DFT results

AlNOZn (Pmc21), C-for-N substitution (C_N), in equilibrium with the phases into which the crystal would decompose
functional: r2SCAN with HSE06 band edges
energy of defect formation with the Fermi level at the gap centre: 4.46 eV

CdP2Rb2Sr (Pmc21)
functional: r2SCAN+rVV10 shifted to the HSE06 gap
refractive index n_a at 589 nm: 3.18
refractive index at 589 nm for light polarized along b: 3.14
n_c(589 nm): 3.16